Simulation summary

With r2SCAN, we obtain for Ga1 Mg3 Mn2 (Fd-3m, cubic) a unit cell volume of 1775 Å³ and a number of atoms in the cell of 96.
Calculations on Ru3Al2Si (Cmmm) with r2SCAN yield a unit cell volume of 154.6 Å³ and a number of formula units Z of 2.
With optPBE-vdW, we obtain for C1 La5 (R-3m, rhombohedral) a unit cell volume (hexagonal axes, Z = 3) of 588.0 Å³ and a volume per atom of 32.66 Å³.
With HSE06, we obtain for Cu1 Ir1 Sc1 (Cmcm, orthorhombic) a unit cell volume of 192.6 Å³, a number of formula units Z of 4 and a volume per atom of 16.05 Å³.
Calculations on Al2 As2 Ga1 P1 (Cm, monoclinic) with r2SCAN+D3(BJ) yield a unit cell volume of 260.7 Å³ and a number of formula units Z of 2.
Calculations on tungsten triselenide (WSe3) (P4/mbm, tetragonal) with PBEsol yield a unit cell volume (Z = 4) of 564.8 Å³.
With SevenNet-0 (machine-learned potential), we obtain for CsCl-type MnPd a unit cell volume of 30.60 Å³ and a number of atoms in the cell of 2.
Calculations on Ba3 O15 Sr2 Ti5 (C2/m, monoclinic) with r2SCAN+D3 yield a unit cell volume of 615.0 Å³, a number of formula units Z of 2 and a volume per atom of 12.30 Å³.
With PBEsol, we obtain for Cl6 Cu1 Rb2 Zn1 (P-3m1, trigonal) a unit cell volume (Z = 1) of 244.7 Å³.
With r2SCAN, we obtain for In1 O5 Ti1 Y1 (P-4m2, tetragonal) a unit cell volume (64 atoms) of 780.2 Å³.
With PET-OMAD-S (machine-learned potential), we obtain for β-LiAl (Fd-3m) a unit cell volume (16 atoms) of 252.2 Å³ and a volume per atom of 15.76 Å³.
With PET-OMAD-S (machine-learned potential), we obtain for Ba1 Cd2 Rh3 (P6/mmm, hexagonal) a unit cell volume of 119.2 Å³ and a number of formula units Z of 1.
With vdW-DF3-opt2, we obtain for Bi1 O6 Sb1 Sr2 (R-3, rhombohedral) a unit cell volume (hexagonal axes) of 449.1 Å³ and a number of atoms in the cell of 30.
Calculations on In6AlAs6P (R3m) with PBEsol yield a unit cell volume (hexagonal axes) of 1133 Å³ and a number of atoms in the cell of 42.
Calculations on Pd2 Ru1 (P-3m1, trigonal) with LDA yield a unit cell volume of 248.9 Å³ and a number of atoms in the cell of 18.
With PBE, we obtain for discandium carbide (Sc2C) (P-3m1, trigonal) a unit cell volume (Z = 1) of 54.24 Å³.
With vdW-DF2, we obtain for full-Heusler Fe2MnSi a unit cell volume (Z = 4) of 184.8 Å³.
Calculations on Cu1 S4 Zn3 (P-43m, cubic) with HSE06 yield a unit cell volume of 155.1 Å³ and a number of formula units Z of 1.
With PBEsol, we obtain for platinum diantimonide (PtSb2) (Pnnm, orthorhombic) a unit cell volume of 140.6 Å³, a number of formula units Z of 2 and a volume per atom of 23.43 Å³.
Calculations on Cd1 Pb1 Te2 (C2/m, monoclinic) with MACE-MPA-0 (machine-learned potential) yield a unit cell volume of 511.6 Å³, a number of atoms in the cell of 16 and a volume per atom of 31.97 Å³.
Calculations on cubic strontium chloride with SevenNet-l3i5+D3(BJ) (machine-learned potential) yield a unit cell volume of 337.2 Å³ and a number of formula units Z of 4.
Calculations on At2 Cs2 K2 O1 (I4/mmm, tetragonal) with PBEsol yield a unit cell volume (14 atoms) of 569.9 Å³.
With GFN1-xTB (tight binding), we obtain for CuAu-ordered Ga2PAs (P-4m2) a unit cell volume of 92.71 Å³, a number of formula units Z of 1 and a volume per atom of 23.18 Å³.
Calculations on silver gallium telluride (AgGaTe2) (P21/c, monoclinic) with HSE06 yield a unit cell volume of 488.1 Å³, a number of formula units Z of 4 and a volume per atom of 30.51 Å³.